First-principles data

According to r2SCAN+rVV10, Cs$_{3}$Ge$_{3}$SbCl$_{12}$ (R3m) has a largest coupling of a longitudinal thickness vibration of 10.3 %, a largest longitudinal piezoelectric strain coefficient of 20.2 pC/N, a largest longitudinal piezoelectric stress coefficient of 0.57 C/m², a largest transverse coefficient e31,f of a clamped film of 0.20 C/m², a largest longitudinal piezoelectric voltage coefficient of 185.8 mV m/N and a largest harvesting figure e31,f²/ε of 0.4 GPa.
According to r2SCAN+rVV10, K2TiO2F2 (Fmm2) has a largest coupling of a longitudinal thickness vibration of 48.2 %, a largest longitudinal piezoelectric stress coefficient of 3.81 C/m², a largest transverse coefficient e31,f of a clamped film of 9.50 C/m², a largest harvesting figure e31,f²/ε of 86.7 GPa, a hydrostatic piezoelectric coefficient of 19.0 pC/N and a least principal strain coefficient in a field along the polar axis of -5.4 pC/N.
According to r2SCAN meta-GGA, CsNaLi3Cl5 (No. 6) has a largest coupling of a longitudinal thickness vibration of 28.5 %, a largest longitudinal piezoelectric strain coefficient of 74.9 pC/N, a largest longitudinal piezoelectric stress coefficient of 0.71 C/m², a largest transverse coefficient e31,f of a clamped film of 0.70 C/m², a largest longitudinal piezoelectric voltage coefficient of 626.1 mV m/N and a largest harvesting figure e31,f²/ε of 5.8 GPa.